According to HSE06+D3, bismuth orthoborate (P21/c) has a formation energy from the elements of -1.90 eV atom⁻¹.

According to r2SCAN, CeRu4P12 (Im-3) has a formation energy from the elements of -0.77 eV atom⁻¹.